Calculated properties

With PBEsol+SOC, we obtain for Co₄AgRu₅ [P4/mmm, No. 123] (remark: doubtful; another spin order may be lower) a net magnetic moment of 3.24 μB/formula unit.

With r2SCAN+U, we obtain for Ba₂Fe(HP₂O₇)(P₂O₇) [P1, No. 1] a net magnetic moment of 5.00 μB/formula unit.

Calculations on Ge2V2O7 [C2/c] with r2SCAN+U yield a net magnetic moment of 0.00 μB/formula unit.

With r2SCAN+rVV10, we obtain for In₂SnTe₄ [I4̄, No. 82] a net magnetic moment of 0.00 μB/formula unit.

Calculations on SrBiO2Cl [Cmcm] with HSE06 yield a net magnetic moment of 0.00 μB/formula unit.

With r2SCAN+rVV10, we obtain for Cd2TeS [I-42d] a net magnetic moment of 0.00 μB/formula unit.

Calculations on LiFeF₆ [R3̄, No. 148] with PBE yield a net magnetic moment of 0.00 μB/formula unit.

With SCAN, we obtain for Fe₂Pt₃PdNi₂ [Pmm2, No. 25] (remark: another spin order may be lower) a net magnetic moment of 10.06 μB/formula unit.

Calculations on CoAsO₄ [Cmmm, No. 65] with r2SCAN yield a net magnetic moment of 0.00 μB/formula unit.

Calculations on PuRu₃B₂ [P6/mmm, No. 191] with AM05 yield a net magnetic moment of 4.01 μB/formula unit.

Calculations on Heusler VMn₂Al [Fm3̄m, No. 225] with PBE (remark: doubtful) yield a net magnetic moment of 2.00 μB/formula unit.

Calculations on Ce₃Co₂Pd₂P₄ [Immm, No. 71] with r2SCAN yield a net magnetic moment of 1.37 μB/formula unit.

Calculations on ZnGa₂SnAs₄ [I4̄2m, No. 121] with r2SCAN+rVV10 yield a net magnetic moment of 0.00 μB/formula unit.

Calculations on Al₃B [R3̄m, No. 166] with r2SCAN yield a net magnetic moment of 0.00 μB/formula unit.

Calculations on copper thiophosphate [P4̄3m, No. 215] with r2SCAN yield a net magnetic moment of 0.00 μB/formula unit.

Calculations on Pd₆Ge₂P [Pnma, No. 62] with r2SCAN yield a net magnetic moment of 0.00 μB/formula unit.